DFT results

the Pd(100)/Ca2PI(10-14) interface was studied in r2SCAN+rVV10, where its shortest distance across equals 2.30 Å and its interface dipole equals 2.24 eV. the Al(100)/CrSi2(10-10) interface was studied in r2SCAN+rVV10, where its shortest distance across equals 2.43 Å. the Cr2AlC(0001)/Ba2ZnSb2(010) interface was studied in r2SCAN+rVV10, where its shortest distance across equals 2.64 Å and its interface dipole equals 2.32 eV. the TiSb2(101)/Pd7Se4(010) interface was studied in r2SCAN+rVV10, where its shortest distance across equals 2.45 Å and its contact potential equals -0.538 eV.